First-principles data

MgNaScSe2Te (R3m, no. 160) was studied in r2SCAN, where its volume of the conventional unit cell (hexagonal axes, Z = 3) equals 467.8 Å³ and its volume per atom equals 25.99 Å³.
Co2NiRu5 (I4/mmm) was studied in r2SCAN+rVV10, where its unit-cell volume (16 atoms) equals 198.5 Å³.